DFT results

Sc₄CO (P2/m); r2SCAN; avg. NN distance at the O site (6 neighbors) 2.259 Å